Task: estimate the r²SCAN result for AuTi15O32 in P-1, No. 2.
Answer: incompressibility 210 GPa

Task: estimate the r²SCAN result for YCoNiSi2 in I-4m2, No. 119.
Answer: color coordinate L* 70, CIELAB red-green coordinate a* 8, yellowness (b*) 4 and C*_ab 9

Task: estimate the r²SCAN result for LaNiRhSn2 in P4/nmm, No. 129.
Answer: rigidity modulus 47.4 GPa, E 124 GPa, Poisson's ratio (μ) 0.31, ρ_calc 8.56 g/cm^3, bulk modulus of elasticity 110 GPa and A^U 0.24

Q: What does r²SCAN+rVV10 give for C12H21NO3S in P2_1, No. 4?
A: The CBM effective mass is 8.40 m_e.

Q: What does r²SCAN give for ScTiCo2Sb2 in Pmn21 (remark: metallic, and in good metals electrons carry most of the heat)?
A: The Pugh's ductility index (B/G) is 2.06, the longitudinal acoustic velocity is 5.47 km/s, the transverse speed of sound is 2.97 km/s, the average speed of sound is 3.31 km/s, the Debye characteristic temperature is 378 K and the minimum lattice thermal conductivity is 0.94 W/mK.

Task: estimate the r²SCAN result for Ta4GaC2As in P-6m2, No. 187.
Answer: N(E_F) 0.28 per eV per atom

Task: estimate the r²SCAN + spin-orbit coupling result for Cs2Mg2SnTe4 in C2/m, No. 12.
Answer: band gap E_g including spin-orbit coupling (r2SCAN) 1.43 eV

Q: What does GW (G0W0 from PBEsol) give for ordered Mg0.2Cd0.8Te in R3m, No. 160?
A: The calculated energy band gap is 1.58 eV.

Task: estimate the r²SCAN result for Nb2SnC in C2/m, No. 12.
Answer: intraband plasma frequency 5.28 eV, root-mean-square Fermi velocity 6.06 ×10⁵ m/s, bulk resistivity × electron mean free path 11.6 ×10⁻¹⁶ Ω m², lowest free-carrier plasma energy 4.37 eV, maximum plasma energy ħω_p 5.84 eV and ρ × λ (best axis) 9.87 ×10⁻¹⁶ Ω m²

Task: estimate the r²SCAN result for Ca3MgCu3 in P21/m.
Answer: mean net atomic charge of Ca from Bader analysis 1.18 e, mean net atomic charge of Mg from Bader analysis 1.22 e and mean net atomic charge of Cu from Bader analysis -1.59 e

Task: estimate the HSE06@PBE result for La2O3 in C2/m, No. 12 (under -1% of biaxial strain in the (11-20) plane).
Answer: calculated widest gap in the density of states around E_F 5.539 eV and calculated energy gap between occupied and unoccupied states 5.539 eV
In experiments on unstrained La2O3 (P-3m1), the band gap is 6.0 eV.

Task: estimate the HSE06 + spin-orbit coupling result for electron carriers in SbAsO4 in P2_1/m, No. 11.
Answer: Seebeck coefficient at 900 K and a carrier concentration of 1e+18 cm⁻³ -767 uV/K, Seebeck coefficient at 900 K and a carrier concentration of 1e+19 cm⁻³ -569 uV/K, Seebeck coefficient at 900 K and a carrier concentration of 1e+20 cm⁻³ -372 uV/K and Seebeck coefficient at 900 K and a carrier concentration of 1e+21 cm⁻³ -185 uV/K

Q: What does r²SCAN+rVV10 give for cubic Ni3Ge(111) with a cubic Ni3Si(111) overlayer?
A: The separation work is 4.68 J m⁻², the shortest film–substrate distance is 2.43 Å and the work function of Ni3Si minus that of Ni3Ge is 0.0360 eV.

Q: What does r²SCAN+rVV10 give for IrO3F in P2_1/c, No. 14?
A: The atomic volume is 11.8 Å3/atom.

Task: estimate the r²SCAN result for a (101)-oriented surface of high-temperature monoclinic BiPO4 (top layer O, then O and BiP).
Answer: E_SS − E_V (filled surface states) 0.51 eV, bulk CBM minus lowest unoccupied surface-state energy 0.36 eV and direction-averaged surface stress (tensile positive) 1.1 N/m

Task: estimate the r²SCAN result for TlEuOs2O8 in C2/c, No. 15.
Answer: Tl 6s partial density of states at the Fermi level per eV per Tl atom 0.056, Tl 6p partial density of states at the Fermi level per eV per Tl atom 0.041, Eu 5d partial density of states at the Fermi level per eV per Eu atom 0.033, Eu 4f partial density of states at the Fermi level per eV per Eu atom 2.53, Os 5d partial density of states at the Fermi level per eV per Os atom 0.42 and O 2p partial density of states at the Fermi level per eV per O atom 0.12

Task: estimate the r²SCAN result for Sc2Se in Cmcm, No. 63.
Answer: n(Sc 3d) per atom summed over filled states 1.8, occupied Sc 3d band centre relative to E_F -1.45 eV, n(Se 4p) per atom summed over filled states 4.8 and occupied Se 4p band centre relative to E_F -4.54 eV

Q: What does LDA give for CsCrSb2S7 in C2, No. 5 (spins 120° spiral)?
A: The largest atomic spin magnetic moment is 2.716 μ_B and the ΔE relative to the FM-initialised state is 0.457 meV per Cr atom.

Task: estimate the r²SCAN result for Zn substituting for Co (site 1 of 2) in C14 TaCo2 in P63/mmc (1 in 24).
Answer: unit cell dimension a 4.786 Å, cell length c 7.803 Å, ⟨d_NN⟩ (dopant site, 6-fold coordination) 2.435 Å and lattice volume change on a per-atom basis 0.580 %

Q: What does r²SCAN give for TiPt6Ga in P4/mmm, No. 123?
A: The formation energy per atom is -0.73 eV per atom.

Q: What does r²SCAN give for Lu2Ti4O11 in C2/c, No. 15?
A: The avg. Bader vol. (Lu) is 12.0 Å3, the avg. Bader vol. (Ti) is 6.9 Å3 and the avg. Bader vol. (O) is 13.2 Å3.

Q: What does SCAN, Reuss's bound, as under hydrostatic pressure give for Bi2MnTe4 in R-3m, No. 166?
A: The incompressibility is 22 GPa.

Q: What does r²SCAN give for Sm2(CN2)NCl in Cmmm, No. 65?
A: The CBM effective mass is 0.78 m_e.

Q: What does r²SCAN+U give for AcMn2PaO8 in I-4, No. 82?
A: The hole eff. mass (ab plane) is 2.4 m_e and the hole eff. mass (c direction) is 43 m_e.